First-principles data

At the r2SCAN level, MnGeO₄ in Pnc2 shows a volume of the unit cell of 109.3 Å³ and a number of formula units Z of 2. At the r2SCAN level, Zn₃N₂ in P3̄m1 shows a volume of the unit cell of 54.75 Å³ and a number of atoms in the cell of 5.